Calculated properties

NH$_3$BH$_3$ in #36 by r²SCAN+rVV10 => one-dimensional rms displacement of N atoms at 298 K 0.189 angstrom, one-dimensional rms displacement of H atoms at 298 K 0.262 angstrom, one-dimensional rms displacement of B atoms at 298 K 0.178 angstrom
yellow-phase CsPbI$_3$ by r²SCAN+rVV10 => one-dimensional rms displacement of Cs atoms at 298 K 0.177 angstrom, one-dimensional rms displacement of Pb atoms at 298 K 0.154 angstrom, one-dimensional rms displacement of I atoms at 298 K 0.162 angstrom
MnZrSe$_3$ in #12 by r2SCAN meta-GGA => one-dimensional rms displacement of Mn atoms at 298 K 0.134 angstrom, one-dimensional rms displacement of Zr atoms at 298 K 0.114 angstrom, one-dimensional rms displacement of Se atoms at 298 K 0.113 angstrom
ZrIn$_3$ in #139 by r2SCAN meta-GGA => one-dimensional rms displacement of Zr atoms at 298 K 0.075 angstrom, one-dimensional rms displacement of In atoms at 298 K 0.092 angstrom
Pt2Mo-type VNi$_2$ in #71 by r2SCAN meta-GGA => one-dimensional rms displacement of V atoms at 298 K 0.068 angstrom, one-dimensional rms displacement of Ni atoms at 298 K 0.067 angstrom
Zr$_3$GeO$_8$ in #121 by r2SCAN meta-GGA => one-dimensional rms displacement of Zr atoms at 298 K 0.061 angstrom, one-dimensional rms displacement of Ge atoms at 298 K 0.059 angstrom, one-dimensional rms displacement of O atoms at 298 K 0.077 angstrom
CeMg2Si2-type BaPd$_2$As$_2$ by r2SCAN meta-GGA => one-dimensional rms displacement of Ba atoms at 298 K 0.107 angstrom, one-dimensional rms displacement of Pd atoms at 298 K 0.122 angstrom, one-dimensional rms displacement of As atoms at 298 K 0.101 angstrom
YSc$_2$N$_3$ in #71 by r2SCAN meta-GGA => one-dimensional rms displacement of Y atoms at 298 K 0.054 angstrom, one-dimensional rms displacement of Sc atoms at 298 K 0.063 angstrom, one-dimensional rms displacement of N atoms at 298 K 0.068 angstrom
Rb$_2$MnBr$_4$ in #139 by r²SCAN+U+rVV10 => one-dimensional rms displacement of Rb atoms at 298 K 0.188 angstrom, one-dimensional rms displacement of Mn atoms at 298 K 0.128 angstrom, one-dimensional rms displacement of Br atoms at 298 K 0.179 angstrom
stannite CuZn$_2$InSe$_4$ by r2SCAN meta-GGA => one-dimensional rms displacement of Cu atoms at 298 K 0.131 angstrom, one-dimensional rms displacement of Zn atoms at 298 K 0.116 angstrom, one-dimensional rms displacement of In atoms at 298 K 0.107 angstrom, one-dimensional rms displacement of Se atoms at 298 K 0.100 angstrom
SrCa$_3$Ge$_2$ in #26 by r2SCAN meta-GGA => one-dimensional rms displacement of Sr atoms at 298 K 0.115 angstrom, one-dimensional rms displacement of Ca atoms at 298 K 0.119 angstrom, one-dimensional rms displacement of Ge atoms at 298 K 0.107 angstrom
La$_3$ScO$_6$ in #148 by r2SCAN meta-GGA => one-dimensional rms displacement of La atoms at 298 K 0.072 angstrom, one-dimensional rms displacement of Sc atoms at 298 K 0.073 angstrom, one-dimensional rms displacement of O atoms at 298 K 0.088 angstrom